Calculated properties

[r²SCAN+rVV10] HgCd2Se2S [Cmc21]: vibrational contribution to the entropy at 50 K = 60.0 J/(mol K), vibrational contribution to the entropy at 100 K = 120.6 J/(mol K), vibrational contribution to the entropy at 200 K = 206.4 J/(mol K), vibrational contribution to the entropy at 298 K = 262.2 J/(mol K), vibrational contribution to the entropy at 600 K = 364.2 J/(mol K), vibrational contribution to the entropy at 1000 K = 439.8 J/(mol K)
[r²SCAN+U] BaCo2V2O8 [I41/acd]: vibrational contribution to the entropy at 50 K = 18 J/(mol K), vibrational contribution to the entropy at 100 K = 68 J/(mol K), vibrational contribution to the entropy at 200 K = 176 J/(mol K), vibrational contribution to the entropy at 298 K = 265 J/(mol K), vibrational contribution to the entropy at 600 K = 458 J/(mol K), vibrational contribution to the entropy at 1000 K = 614 J/(mol K)
[r²SCAN] orthorhombic SrMg₂Pd [#63]: vibrational contribution to the entropy at 50 K = 20.0 J/(mol K), vibrational contribution to the entropy at 100 K = 58.0 J/(mol K), vibrational contribution to the entropy at 200 K = 114.4 J/(mol K), vibrational contribution to the entropy at 298 K = 151.6 J/(mol K), vibrational contribution to the entropy at 600 K = 219.6 J/(mol K), vibrational contribution to the entropy at 1000 K = 270.4 J/(mol K)
[r²SCAN] rhombohedral Rb₂Cd(CO₃)₂ [#166]: vibrational contribution to the entropy at 50 K = 34 J/(mol K), vibrational contribution to the entropy at 100 K = 98 J/(mol K), vibrational contribution to the entropy at 200 K = 197 J/(mol K), vibrational contribution to the entropy at 298 K = 268 J/(mol K), vibrational contribution to the entropy at 600 K = 417 J/(mol K), vibrational contribution to the entropy at 1000 K = 543 J/(mol K)
[r²SCAN] orthorhombic Li₃BS₃ [#62]: vibrational contribution to the entropy at 50 K = 12.6 J/(mol K), vibrational contribution to the entropy at 100 K = 42.0 J/(mol K), vibrational contribution to the entropy at 200 K = 105.0 J/(mol K), vibrational contribution to the entropy at 298 K = 156.8 J/(mol K), vibrational contribution to the entropy at 600 K = 264.6 J/(mol K), vibrational contribution to the entropy at 1000 K = 350.0 J/(mol K)
[r²SCAN] monoclinic FrClF₄ [#15]: vibrational contribution to the entropy at 50 K = 52.2 J/(mol K), vibrational contribution to the entropy at 100 K = 103.2 J/(mol K), vibrational contribution to the entropy at 200 K = 173.4 J/(mol K), vibrational contribution to the entropy at 298 K = 223.2 J/(mol K), vibrational contribution to the entropy at 600 K = 320.4 J/(mol K), vibrational contribution to the entropy at 1000 K = 394.8 J/(mol K)
[r²SCAN+rVV10] hexagonal NpBr₃ [#176]: vibrational contribution to the entropy at 50 K = 28.8 J/(mol K), vibrational contribution to the entropy at 100 K = 75.2 J/(mol K), vibrational contribution to the entropy at 200 K = 137.2 J/(mol K), vibrational contribution to the entropy at 298 K = 175.6 J/(mol K), vibrational contribution to the entropy at 600 K = 244.4 J/(mol K), vibrational contribution to the entropy at 1000 K = 295.2 J/(mol K)
[r²SCAN] orthorhombic La₃Ir [#62]: vibrational contribution to the entropy at 50 K = 50.4 J/(mol K), vibrational contribution to the entropy at 100 K = 106.0 J/(mol K), vibrational contribution to the entropy at 200 K = 171.2 J/(mol K), vibrational contribution to the entropy at 298 K = 210.4 J/(mol K), vibrational contribution to the entropy at 600 K = 279.6 J/(mol K), vibrational contribution to the entropy at 1000 K = 330.8 J/(mol K)